Calculated properties

Within PBE, rhombohedral In<sub>4</sub>AlN<sub>3</sub>P<sub>2</sub> (R3m) is found to have a unit cell volume (hexagonal axes, Z = 3) of 557.5 Å³.
Within r2SCAN, orthorhombic Ca<sub>4</sub>SiTe<sub>2</sub> (Pnma) is found to have a unit cell volume of 878.6 Å³ and a number of formula units Z of 4.
Within PBEsol, ZrTe (P-6m2) is found to have a cell volume V of 46.59 Å³ and a number of formula units Z of 1.
Within PBEsol, rhombohedral zinc gallium bismuth oxide (Zn<sub>2</sub>GaBiO<sub>6</sub>) (R3) is found to have a unit cell volume (hexagonal axes) of 333.2 Å³, a number of atoms in the cell of 30 and a volume per atom of 11.11 Å³.
monoclinic magnesium cadmium telluride (MgCd<sub>2</sub>Te<sub>3</sub>) (Cc) was studied in r2SCAN, where its conventional cell volume (Z = 4) equals 832.6 Å³.
Ca2BeN2 (I4/mmm) was studied in HSE06, where its volume of the unit cell (10 atoms) equals 144.4 Å³.
Within PET-OMAD-S (machine-learned potential), tetragonal Hf-Ir compound Hf<sub>2</sub>Ir<sub>3</sub> (I4/mmm) is found to have a volume of the conventional unit cell of 166.7 Å³ and a number of atoms in the cell of 10.
BeCd2SeTe2 (I-4m2) was studied in MS0, where its unit cell volume equals 341.6 Å³ and its number of formula units Z equals 2.
Within rev-vdW-DF2, SnGeSe2 (P21/c) is found to have a unit cell volume of 406.9 Å³, a number of formula units Z of 4 and a volume per atom of 25.43 Å³.
Within PET-OMat-S (machine-learned potential), hexagonal scandium indium nitride (Sc<sub>2</sub>InN) (P6<sub>3</sub>/mmc) is found to have a cell volume of 139.3 Å³ and a number of atoms in the cell of 8.
La4SnSe3 (I4/mmm) was studied in PET-MAD-S 1.6 (machine-learned potential), where its unit-cell volume (16 atoms) equals 486.9 Å³.
tetragonal Zr-Ti-Rh compound ZrTi<sub>2</sub>Rh<sub>3</sub> (P4/mmm) was studied in r2SCAN, where its unit cell volume (Z = 1) equals 94.08 Å³.
Within r2SCAN, orthorhombic Eu-Rh-In compound EuRhIn (Pnma) is found to have a cell volume (12 atoms) of 270.4 Å³.
tetragonal sodium silver aluminum sulfide (NaAgAl<sub>2</sub>S<sub>4</sub>) (I-4) was studied in CHGNet 0.3.0 (machine-learned potential), where its unit cell volume equals 356.1 Å³ and its number of atoms in the cell equals 16.
Pb2SSe (P4/mmm) was studied in rSCAN, where its unit-cell volume equals 111.4 Å³ and its number of atoms in the cell equals 4.
Within LDA, tetragonal strontium ruthenium cobalt arsenide (SrRuCoAs<sub>2</sub>) (I-4m2) is found to have a conventional cell volume (10 atoms) of 180.3 Å³.